Computed values

Si: silicon with 1 C and 1 Si added, in charge state +2, structure 22f941 by PBEsol -> energy difference ΔE with respect to the starting configuration -0.17 eV